Simulation summary

According to LC-ωPBE, tetragonal Ba4Ge3O10 [I4/mmm] has a volume of the conventional unit cell of 437.3 Å³ and a number of formula units Z of 2. According to r2SCAN+rVV10, trigonal Re2ZnO8 [P-3m1] has a unit-cell volume of 169.7 Å³, a number of formula units Z of 1 and a volume per atom of 15.43 Å³. At the GGA-PBE level, trigonal SiGe [P3m1] shows a unit cell volume of 176.8 Å³, a number of formula units Z of 4 and a volume per atom of 22.09 Å³. According to rev-vdW-DF2, trigonal In2Ca2Te5 [P-3m1] has a cell volume (9 atoms) of 320.3 Å³. At the LDA level, Ce6Si4S17 [P-1] shows a conventional cell volume of 1171 Å³, a number of atoms in the cell of 54 and a volume per atom of 21.68 Å³. At the r2SCAN+U+rVV10 level, KLi2MnBr6 [P-1] shows a cell volume of 289.3 Å³ and a number of atoms in the cell of 10. According to r2SCAN, at 300 K with vibrations, rock-salt LiBr [Fm-3m] has a unit cell volume (Z = 4) of 173.3 Å³ and a volume per atom of 21.66 Å³. At the PET-OMat-S (machine-learned potential) level, trigonal In2BP2Sb [P3m1] shows a conventional cell volume of 140.6 Å³ and a number of atoms in the cell of 6. At the GGA-PBE level, VFeP [Pnma] shows a unit cell volume (12 atoms) of 137.3 Å³. At the r2SCAN+rVV10 level, orthorhombic ZnRa2Sb2 [Ibam] shows a cell volume V of 759.0 Å³, a number of atoms in the cell of 20 and a volume per atom of 37.95 Å³. According to MACE-MPA-0 (machine-learned potential), tetragonal Zr3Hf2S10 [I4/mmm] has a unit cell volume of 610.7 Å³ and a number of formula units Z of 2. At the r²SCAN level, tetragonal Rh2CrV [I4/mmm] shows a unit cell volume of 108.1 Å³ and a number of formula units Z of 2.